Calculated properties

AlB2N3 [Imm2, no. 44], +1% biaxial strain parallel to (010) by DD-RSH-CAM => calculated VBM–CBM gap 5.34 eV
AuPd2Br6 [C2/m, no. 12] by r2SCAN+rVV10 => me* along b 0.60 m_e, electron effective mass at 7° from the normal to the ab plane 1.5 m_e, electron effective mass at 7° from the a axis 3.8 m_e
La4OsSi [C2/c] by r²SCAN (remark: the magnetic order is undecided) => total magnetic moment per atom 0.09 μB per atom
Ca3SSe2 [Immm, no. 71] by revM06 => calculated smallest direct gap 5.359 eV
C10H9Cl2NO3 [P-1, no. 2] by r2SCAN+SOC => hole-band spin splitting 0.00 meV, α (VB spin splitting) 0.00 eV Å, magnitude of the conduction-band spin splitting 0.00 meV, conduction-band spin-splitting coefficient α 0.00 eV Å
Ta6NbAl [Pm-3] by r²SCAN => absorptive part of the interband relative permittivity at 3 eV 16, absorptive part of the interband relative permittivity at 5 eV 11
ZnCu2Ca6 [Immm, no. 71] by r²SCAN => product of resistivity and electron mean free path along the least favourable axis 30.4 ×10⁻¹⁶ Ω m², charge-current spin polarization Pj -4 %
Sn5Ba [P6/mmm, no. 191] by r²SCAN => ΔHf -0.28 eV/atom
Ge3Si5 [I-42m, no. 121] by DSH => calculated largest eigenvalue gap in the neighborhood of the Fermi level 1.044 eV, calculated highest occupied to lowest unoccupied eigenvalue gap 1.044 eV
ZnNiLa [P-62m, no. 189] by r²SCAN => absorptive part of the interband relative permittivity at 3 eV 11, absorptive part of the interband relative permittivity at 5 eV 7.0
LaRhB2O6 [R-3, no. 148] by r²SCAN => average vibrational frequency of the lanthanum atoms 115 1/cm, average vibrational frequency of the rhodium atoms 253 1/cm, average vibrational frequency of the boron atoms 889 1/cm, average vibrational frequency of the oxygen atoms 504 1/cm
pyrochlore Ta2Sn2O7, geometry optimized with r2SCAN by r2SCAN0 => calculated VBM–CBM gap 3.14 eV